First-principles data

At the HSE06 level, D022 TaPd3 [I4/mmm] (+3.6% uniaxial strain along [100]) shows a lowest zone-center optical phonon frequency (negative if imaginary) of 108.8 cm⁻¹.
At the r²SCAN level, tetragonal Cs2MgH4 [I4/mmm] (+1.6% uniaxial strain along [100], other dimensions held) shows a lowest zone-center optical phonon frequency (negative if imaginary) of 60.43 cm⁻¹.
At the r²SCAN level, neutral Ta_Ti in rhombohedral Ti2TaMo2 [R-3m] (35-atom cell) shows an electronic density of states near the Fermi level (within about 0.4 eV) of 1.031 states/eV per atom.
According to r²SCAN, monoclinic La4Ir2Au5 [P2/m] has a N(EF) including spin-orbit coupling of 0.46 per eV per atom.
According to r²SCAN+rVV10, monoclinic tungsten trioxide-type WO3(010) covered by Ni(001) (remark: this method failed a lab check: a work of adhesion's change between two substrates) has a work of separation (WoS) of 1.12 J m⁻², an adhesion energy Wad (capped at twice the metal's surface energy) of 1.12 J m⁻² and a wetting angle of 128 degrees.
At the r²SCAN+rVV10 level, CsYBeSe3 [Cmcm] shows an a-axis hole effective mass of 0.26 m₀, an effective hole mass along the crystallographic c axis of 2.9 m₀ and a hole mass along the b-axis of 5.2 m₀.
According to r²SCAN, orthorhombic ordered CoSb0.5As0.5 [Pmma] has an average Bader volume per Co atom of 11.7 Å³, an average Bader volume per Sb atom of 19.4 Å³ and an average Bader volume per As atom of 18.6 Å³.
According to r²SCAN, trigonal BiGaTeO6 [P312] (at 600 K) has a κph of 2.9 W/(m·K), a lattice thermal conductivity without isotope scattering of 2.9 W/(m·K), a phonon thermal conductivity κph in grains of size 100 nm of 2.4 W/(m·K), a phonon thermal diffusivity of 0.96 mm²/s, a volumetric heat capacity at constant volume of 2.98 MJ/(m³ K) and an anharmonic phonon line width in % of frequency (heat-capacity-weighted average) of 3.7.
At the r²SCAN+rVV10 level, orthorhombic K3Na2SnAs3 [Cmce] shows an energy above the hull (EAH) of 0.0 meV/atom, a cohesive energy of 2.58 eV per atom, a volumetric mass density of 3.22 g cm⁻³ and an energy of formation including the spin-orbit interaction of -0.613 eV per atom.
According to r²SCAN + spin-orbit coupling, electrons in the conduction band of orthorhombic Ba5P4 [Cmce] (remark: The undoped crystal's own electrons and holes change the coefficient by 10 μV/K or more up to 10¹⁸ per cm³ at 900 K, and the second set's often at heavier doping and lower temperature too. Those values hang on the gap, and on giving electrons and holes the same relaxation time. r2SCAN usually makes a gap too narrow. HSE06 gives these bands a gap of 1.52 eV) has a max. power factor/τ (T = 300 K) of 21 ×10¹⁰ W/(m K² s), a max. power factor/τ (T = 600 K) of 25 ×10¹⁰ W/(m K² s) and a max. power factor/τ (T = 900 K) of 26 ×10¹⁰ W/(m K² s).
At the r²SCAN level, monoclinic TaRhSi [P21/m] shows a resistivity × MFP, worst axis of 64.5 ×10⁻¹⁶ Ω m².
According to r²SCAN+rVV10, triclinic Ag2Cu2O2(SeO3) [P-1] has an average volume per atom of 13.0 Å³ per atom.